Task: estimate the DFT (PBEsol) result for monoclinic nickel tungstate (P2/c) (remark: not the ground state).
Answer: conventional cell volume 124.7 Å³, number of formula units Z 2 and volume per atom 10.39 Å³

Q: What does DFT (r2SCAN) give for orthorhombic Mn13Fe3 (Amm2) (remark: doubtful)?
A: The conventional cell volume (32 atoms) is 469.0 Å³.